PrZnSbO [P4/nmm] by r2SCAN shifted to the HSE06 gap (remark: 4f levels left out) => calculated energy difference ΔE (absorption onset minus band gap) 1.84 eV, lowest photon energy with direct absorption coefficient α_dir ≥ 10 μm⁻¹ 2.76 eV, α_dir(589 nm) 0.20 per μm, photovoltaic efficiency limit of a 0.5 μm film from direct optical transitions 3.3 %
MgAg4Ga [P4/mmm] by r2SCAN => Ag–Ga nearest-neighbor distance 2.80 Å, Mg–Ag nearest-neighbor distance 2.86 Å
AuAgCu [Imm2] by HSE06 => minimum optical phonon frequency ω_min at the Γ point (imaginary modes negative) 88.25 cm^-1
LaY₂ZrO [No. 123] by SCAN => E_f -1.23 eV atom⁻¹
CaFe2O4-type BaGd₂O₄, (0 0 1) surface plane, outermost layer O, subsurface O and Ba by r2SCAN => E − E_VBM of occupied surface states 0.27 eV, empty surface state depth below EC 0.34 eV, isotropic surface stress f (tensile positive) -0.3 N/m
FeSb₂O₃Br₂ [No. 2] by r2SCAN+U+rVV10 shifted to the HSE06 gap => lowest photon energy with direct absorption coefficient α_dir ≥ 1 μm⁻¹ 3.11 eV, calculated energy difference ΔE (absorption onset minus band gap) 0.24 eV, lowest photon energy with direct absorption coefficient α_dir ≥ 10 μm⁻¹ 3.80 eV, α_dir(589 nm) 0.00 per μm, photovoltaic efficiency limit of a 0.5 μm film from direct optical transitions 3.6 %
Pa₂S₅ [No. 15] by r2SCAN shifted to the HSE06 gap => calculated energy difference ΔE (absorption onset minus band gap) 0.11 eV, lowest photon energy with direct absorption coefficient α_dir ≥ 10 μm⁻¹ 1.71 eV, α_dir(589 nm) 25 per μm, photovoltaic efficiency limit of a 0.5 μm film from direct optical transitions 28.7 %
Y3MgZn4 [R-3m], (0001) surface, ending in Zn over Y by r2SCAN => WF 3.82 eV
RuTa₃S₈ [No. 44] by r2SCAN+rVV10 => d ln μ/d ln V of the magnetic moment μ 1.74
Ba(O₂)₅ [No. 124] by r2SCAN+rVV10 => density-of-states mass of conduction electrons 2.1 mₑ, effective density of states in the conduction band at 300 K 7.4e+19 cm⁻³, splitting between the lowest CB and the next like-spin CB 0.00 eV, separation between the spin-up and spin-down conduction band minima 0.34 eV, hole effective mass mh* 3.7 mₑ, density of states effective mass of holes 2.1 mₑ
Li2Cu2NpTe4 [C2/m] by r2SCAN+rVV10 => volume per atom 25.4 Å^3/atom
Sr3Al2Si4 [C2/m] by r2SCAN => Al 3p orbital occupancy per atom 2.1, centre of gravity of the occupied Al 3p states with respect to the Fermi energy -4.19 eV, Si 3p orbital occupancy per atom 3.5, centre of gravity of the occupied Si 3p states with respect to the Fermi energy -2.63 eV
α-quartz germanium oxide, diffusion of interstitial N, -1 charge state by HSE06 (remark: this method missed its lab check) => energy barrier for migration in three dimensions 1.87 eV
alpha-cobalt metal [No. 194], uniaxial strain ε = -2% along [1-100] by r2SCAN (remark: doubtful: the result may have an error that comes from the set-up or the analysis) => minimum optical phonon frequency ω_min at the Γ point (imaginary modes negative) -223.7 cm^-1
TlNdSe₂ [No. 166] by r2SCAN+rVV10 => mean on-site interatomic force constant (IFC) for Tl 25 N/m, mean on-site interatomic force constant (IFC) for Nd 111 N/m, mean on-site interatomic force constant (IFC) for Se 76 N/m
Rb₂Mg₂SbBi [No. 99] by r2SCAN => volume per atom 35.0 Å^3/atom